DFT results

Bi2Mn2Fe2O9 (P21/c) was studied in PBE+U, where its total magnetic moment per formula unit equals 0.00 μB.

Within DFT (r2SCAN), CHfV (P3m1) (remark: another spin order may be lower) is found to have a total magnetic moment per formula unit of 0.73 μB.

Within DFT (PBEsol), Fe2Ir3RhTa2 (Fmmm) (remark: another spin order may be lower) is found to have a total magnetic moment per formula unit of 2.26 μB.

SnBrF (P21) was studied in DFT (r2SCAN), where its total magnetic moment per formula unit equals 0.00 μB.

cubic F3MgRb was studied in DFT (PBE), where its total magnetic moment per formula unit equals 0.00 μB.

Within DFT (r2SCAN), AgMn2S4Sn (I-4) (remark: doubtful) is found to have a total magnetic moment per formula unit of 0.01 μB.

C12H8Cl2CoN4 (Fdd2) was studied in r²SCAN+rVV10, where its total magnetic moment per formula unit equals 3.00 μB.

Within r²SCAN+rVV10, Al2BiSe4 (P4/nnc) is found to have a total magnetic moment per formula unit of 0.00 μB.

Al4Ge3O12 (C2/c) was studied in DFT (r2SCAN), where its total magnetic moment per formula unit equals 0.00 μB.

Within DFT (PBEsol), Ca2RhO4 (Cmce) is found to have a total magnetic moment per formula unit of 0.71 μB.

CCo6Ti2 (Fm-3m) was studied in DFT (r2SCAN), where its total magnetic moment per formula unit equals 2.02 μB.

AlNi2Ti (Fm-3m) was studied in DFT (r2SCAN), where its total magnetic moment per formula unit equals 0.00 μB.

I2Pd2Sb (R3m) was studied in r²SCAN+rVV10, where its total magnetic moment per formula unit equals 0.00 μB.

C2CuNi2 (P-3m1) was studied in r²SCAN+rVV10 (remark: the magnetic order is undecided), where its total magnetic moment per formula unit equals 1.38 μB.

Within DFT (r2SCAN), GaO4ScZn (R3m) is found to have a total magnetic moment per formula unit of 0.00 μB.

Within DFT (r2SCAN), Hf7N6Sn2 (P-6m2) is found to have a total magnetic moment per formula unit of 0.00 μB.